DFT results

Q: What does PBEsol+DMFT give for AsNbSe in Immm?
A: The Sommerfeld coefficient is 4.419 mJ/(mol K²).

Q: What does PBEsol+DMFT give for CoPdRuW in Pmmm?
A: The Sommerfeld coefficient is 18.160 mJ/(mol K²).

Task: estimate the a learned potential, harmonic, at constant volume, without any electrons' part, on a structure that the potential relaxed and DFT didn't result for CaFe2O4 in Cmcm.
Answer: MLIP harmonic C_V(298 K) 136.5 J/(mol K)
Measurements on CaFe2O4 (Pnma) find a heat capacity of 153.6 J/(mol K) (298 K).

Task: estimate the harmonic phonons in HSE06 (as a correction to r2SCAN's) result for Ag2S2SiTe2Zn in C2.
Answer: vibrational entropy at 298 K (HSE06) 309.6 J/(mol K), harmonic vibrational specific heat C_v at T = 298 K calculated with HSE06 184.8 J/(mol K), first phononic band gap edge ratio ω_top/ω_bottom from HSE06 (1 when there is no gap) 1.07, maximum HSE06 phonon frequency at Γ (no NAC) 496 cm⁻¹, frequency of the most unstable phonon mode in HSE06 (negative, or 0 if all modes are stable) 0 cm⁻¹ and wavenumber of the lowest-lying q = 0 optical phonon at the HSE06 level (negative for an unstable mode) 45 cm⁻¹

Q: What does PBEsol+DMFT give for BiNiRhSbSr in P4/nmm (sheared by +4.5% between the [100] and [001] axes)?
A: The Sommerfeld coefficient is 8.765 mJ/(mol K²).

Q: What does r2SCAN, harmonic, at constant volume give for CaO11Sn5 in Cmcm?
A: The C_V(298 K) from r2SCAN harmonic phonons is 323 J/(mol K).

Q: What does PBEsol+DMFT give for CoPt4Cu3 in P1?
A: The Sommerfeld coefficient is 66.032 mJ/(mol K²).

Q: What does DFT (r2SCAN) give for Sc3Hf5N8 in R-3m?
A: The heat capacity at 50 K and constant volume is 43 J/(mol K), the heat capacity at 100 K and constant volume is 123 J/(mol K), the heat capacity at 200 K and constant volume is 243 J/(mol K), the heat capacity at 298 K and constant volume is 309 J/(mol K), the heat capacity at 600 K and constant volume is 373 J/(mol K) and the heat capacity at 1000 K and constant volume is 389 J/(mol K).

Q: What does r2SCAN+U give for tetragonal Cr2FeO4?
A: The heat capacity at 50 K and constant volume is 11.2 J/(mol K), the heat capacity at 100 K and constant volume is 38.5 J/(mol K), the heat capacity at 200 K and constant volume is 94.5 J/(mol K), the heat capacity at 298 K and constant volume is 127.4 J/(mol K), the heat capacity at 600 K and constant volume is 160.3 J/(mol K) and the heat capacity at 1000 K and constant volume is 169.4 J/(mol K).
Measurements on Cr2FeO4 (Fd-3m) find a heat capacity of 133.8 J/(mol K) (298 K).

Task: estimate the PBEsol+DMFT result for CoLiSiZr in P4/nmm.
Answer: Sommerfeld coefficient 10.144 mJ/(mol K²)

Task: estimate the DFT (r2SCAN) result for BaPd3Zn2 in P6/mmm.
Answer: energy above the convex hull 0.0 meV atom⁻¹, cohesive energy 3.54 eV atom⁻¹, total DOS at the Fermi energy 0.28 per eV per atom, band-structure Sommerfeld coefficient γ_band 3.96 mJ/(mol K²) and ρ 8.58 g/cm3

Q: What does DFT (r2SCAN) give for CuGaSe4Si in I-4?
A: The S_vib at 50 K is 30.8 J/(mol K), the S_vib at 100 K is 86.8 J/(mol K), the S_vib at 200 K is 176.4 J/(mol K), the S_vib at 298 K is 238.7 J/(mol K), the S_vib at 600 K is 354.9 J/(mol K) and the S_vib at 1000 K is 443.1 J/(mol K).

Q: What does DFT (r2SCAN) give for Co3Ge in Pm-3m?
A: The energy above the convex hull is 111 meV atom⁻¹, the total DOS at the Fermi energy is 0.69 per eV per atom, the band-structure Sommerfeld coefficient γ_band is 6.48 mJ/(mol K²) and the ρ is 8.92 g/cm3.

Q: What does DFT (r2SCAN) give for AgTc2Ti3 in P4/mmm?
A: The energy above the convex hull is 0.0 meV atom⁻¹, the cohesive energy is 5.31 eV atom⁻¹, the total DOS at the Fermi energy is 0.71 per eV per atom, the band-structure Sommerfeld coefficient γ_band is 9.96 mJ/(mol K²) and the ρ is 7.91 g/cm3.

Task: estimate the DFT (r2SCAN) result for AlGe5La12 in Immm.
Answer: energy above the convex hull 84 meV atom⁻¹, cohesive energy 4.51 eV atom⁻¹, total DOS at the Fermi energy 0.73 per eV per atom, band-structure Sommerfeld coefficient γ_band 31.0 mJ/(mol K²) and ρ 6.15 g/cm3

Task: estimate the DFT (r2SCAN) result for WSb2O6 in P21.
Answer: heat capacity at 50 K and constant volume 36.0 J/(mol K), heat capacity at 100 K and constant volume 81.9 J/(mol K), heat capacity at 200 K and constant volume 141.3 J/(mol K), heat capacity at 298 K and constant volume 172.8 J/(mol K), heat capacity at 600 K and constant volume 207.9 J/(mol K) and heat capacity at 1000 K and constant volume 217.8 J/(mol K)